Calculated properties

Br2Te2U (C2/m)
functional: HSE06
computed smallest direct band-gap energy E_g,dir: 1.04 eV

NaLiZnS2 (sodium lithium zinc sulfide) (P3m1)
functional: r²SCAN
unsigned quadrupole coupling constant (QCC) of Li: 0.135 MHz
highest zero-field quadrupole resonance frequency of the Li nuclei: 0.068 MHz
EFG V_zz (Zn): -3.08 ×10²¹ V/m²
η of the EFG at Zn: 0.00
unsigned quadrupole coupling constant (QCC) of Zn: 9.10 MHz
highest zero-field quadrupole resonance frequency of the Zn nuclei: 2.73 MHz

RbI (100)/InP (100) heterostructure, fit 2
functional: r2SCAN+rVV10 with HSE06 band edges
E_v(RbI) - E_v(InP): -1.92 eV
E_c(RbI) - E_c(InP): 1.30 eV

Mn-Rh-Pt compound MnRh8Pt2 (C2/m)
functional: r²SCAN
mean Bader charge on manganese atoms: 0.91 e
mean Bader charge on rhodium atoms: -0.05 e
mean Bader charge on platinum atoms: -0.27 e

CsO6Te2 (R-3m), at 600 K
functional: r²SCAN
a-axis lattice thermal conductivity of a single 100 nm grain: 1.4 W/m-K
κ_L along b in a single 100 nm grain: 1.4 W/m-K
intragrain lattice thermal conductivity along c for a grain size of 100 nm: 1.3 W/m-K

Ta-Pt compound Ta7Pt6 (R-3m)
functional: vdW-DF3-opt1
atomic volume: 16.6 Å³/atom

Ni3SeO5 (R3)
functional: HSE06
remark: doubtful: the run may have ended in a false, metastable or unconverged electronic or spin state
net magnetization: 0.22 μ_B/atom

Ca-Y-Ga compound CaY2Ga6 (P6/mmm)
functional: r²SCAN
average interband ε₂ between 800 and 2500 nm: 18

Y3Mg3Pt2Ga (P-62m)
functional: r²SCAN
unscreened Drude plasma frequency ħω_p: 3.78 eV
minimum principal-axis bare plasma energy ħω_p,min: 2.53 eV
lowest plasmon energy: 13.07 eV
−ε_1/ε_2 at 633 nm: 0.30
percentage of solar radiation absorbed by an opaque slab: 38 %
T_vis of a 10 nm film: 25 %

CuMnPtO6 (copper manganese platinum oxide) (C2/c)
functional: r2SCAN+U
plasma frequency: 1.19 eV
root-mean-square Fermi velocity: 1.57 ×10⁵ m/s
resistivity–mean free path product (ρλ): 59.4 ×10⁻¹⁶ Ω m²
lowest plasma frequency ω_p: 0.86 eV
largest principal plasma frequency: 1.58 eV
ρλ along the most favorable axis: 36.7 ×10⁻¹⁶ Ω m²

Ce6Mg23Ge (cerium magnesium germanide) (Fm-3m)
functional: r²SCAN
spontaneous magnetization: 0.040 T
spin polarization at E_F: 5 %

Ba3Cu4As4 (barium copper arsenide) (C2/m)
functional: r²SCAN
incompressibility: 44 GPa

Li-Zr-Pd-In compound LiZrPdIn (P4/nmm), on the lattice of LiZrNiIn
functional: LAK
density of electronic states g(E) within roughly 0.2 eV on either side of the Fermi level: 0.465 states/eV per atom

Fm-3m VH2(111) on P4/mmm TiAlN2(001) [rock salt (100)]
functional: r2SCAN+rVV10
W_sep: 2.12 J/m2
closest atomic contact across the interface: 1.84 Å
contact potential difference (CPD): 2.90 eV

La2Ni3Ga2 (Cmcm)
functional: r²SCAN
spectral extent of optical hyperbolicity: 0.00 eV
average interband ε₂ between 800 and 2500 nm: 42

Mg3Rh4Si (magnesium rhodium silicide) (I4/mmm)
functional: r²SCAN
11 component of the elastic stiffness tensor in Voigt notation: 281 GPa
12 component of the elastic stiffness tensor in Voigt notation: 106 GPa
13 component of the elastic stiffness tensor in Voigt notation: 98.9 GPa
33 component of the elastic stiffness tensor in Voigt notation: 249 GPa
44 component of the elastic stiffness tensor in Voigt notation: 82.4 GPa
66 component of the elastic stiffness tensor in Voigt notation: 91.3 GPa

orthorhombic SnTi3, at 8 GPa
functional: HSE06
density of electronic states g(E) within roughly 0.2 eV on either side of the Fermi level: 0.565 states/eV per atom

Bi2GeO5(110) slab (Cmc21), O-terminated, with Bi and Ge beneath, from the bulk band edges
functional: r²SCAN
CBM depth below vacuum: 2.90 eV

Y3Rh9Sn3Si2 (yttrium rhodium tin silicide) (P-62m)
functional: HSE06 + SOC
intrinsic thermopower at 300 K with a scattering rate proportional to the density of states: -3 μV/K
intrinsic thermopower at 600 K with a scattering rate proportional to the density of states: -4 μV/K
intrinsic thermopower at 900 K with a scattering rate proportional to the density of states: -1 μV/K

Gd-Al compound GdAl (Pbcm), (110) surface plane, Gd-terminated, with Gd and Gd beneath
functional: r²SCAN
E_surf: 1.16 J/m2

HfLa2N2Se2 (I4/mmm), hole carriers
functional: r2SCAN + SOC
remark: The undoped crystal's own electrons and holes change the coefficient by 10 μV/K or more up to 10¹⁸ per cm³ at 900 K, and the second set's often at heavier doping and lower temperature too. Those values hang on the gap, and on giving electrons and holes the same relaxation time. r2SCAN usually makes a gap too narrow. HSE06 gives these bands a gap of 1.59 eV
max. power factor/τ (Seebeck magnitude ≥ 100 μV/K, T = 300 K): 3.5 ×10¹⁰ W/(m K² s)

RbAgUTe3 (rubidium silver uranium telluride) (Cmcm)
functional: r2SCAN+rVV10
m*_h,∥c: 1.5 m_e
a-axis hole mass m_h,a: 12 m_e
m*_h,b: 34 m_e

TlAg7Al8S16 (thallium silver aluminum sulfide) (P1), no spin
functional: r²SCAN
formation enthalpy: -0.90 eV atom⁻¹

Y-Co-Ga compound Y8CoGa2 (C2/m)
functional: r²SCAN
mean Bader charge on yttrium atoms: 1.01 e
mean Bader charge on cobalt atoms: -2.92 e
mean Bader charge on gallium atoms: -2.47 e

kesterite BeCu2Se4Sn, at 600 K
functional: r²SCAN
cubic anharmonicity of the forces at classical thermal amplitudes as a percentage of the harmonic term: 30
four-phonon percentage of the total scattering rate of heat-carrying phonons: 23
off-diagonal contribution to lattice thermal conductivity in percent: 6

Mn-Fe compound Mn3Fe (Cmmm)
functional: r²SCAN
Mn 3d contribution to N(E_F) in states per eV per Mn atom: 0.45
Fe 3d contribution to N(E_F) in states per eV per Fe atom: 0.73

Mn-Fe compound Mn2Fe7 (P-3m1)
functional: r²SCAN
spectral extent of optical hyperbolicity: 0.00 eV
average interband ε₂ between 800 and 2500 nm: 26

Sr-Ga-Al compound SrGa2Al4 (Cmmm)
functional: r²SCAN
ε_2^inter(3 eV): 17
ε_2^inter(5 eV): 3.2

Mg2Rh5GaB2 (magnesium rhodium gallium boride) (P4/mbm), boron-site carbon (C_B), 1 in 8
functional: r2SCAN+SOC
density of electronic states g(E) within roughly 0.4 eV on either side of the Fermi level: 0.253 states/eV per atom

Tb6NiBr10 (P-1)
functional: r2SCAN+rVV10 shifted to the HSE06 gap
remark: 4f levels left out
computed absorption onset relative to the band gap: 0.11 eV
optical absorption edge at 10 μm⁻¹ (direct transitions only): 1.14 eV
linear absorption coefficient (direct transitions, 589 nm): 9.5 per μm
theoretical maximum power conversion efficiency of a 0.5 μm thick solar cell from direct absorption: 23.6 %

O12Sc6Te (R-3), hole carriers
functional: r2SCAN + SOC
Seebeck coefficient S at T = 900 K and doping concentration 1e+18 cm⁻³: 874 μV/K
Seebeck coefficient S at T = 900 K and doping concentration 1e+19 cm⁻³: 676 μV/K
Seebeck coefficient S at T = 900 K and doping concentration 1e+20 cm⁻³: 477 μV/K
Seebeck coefficient S at T = 900 K and doping concentration 1e+21 cm⁻³: 279 μV/K

Ni-Rh-Pd compound Ni2Rh6Pd (C2/m)
functional: r²SCAN
mean Bader charge on nickel atoms: 0.25 e
mean Bader charge on rhodium atoms: -0.05 e
mean Bader charge on palladium atoms: -0.18 e